Calculated properties

Ce2Mn2Co15 (R-3m) was studied in DFT-r2SCAN, where its unit cell volume (hexagonal axes, 57 atoms) equals 739.9 Å³.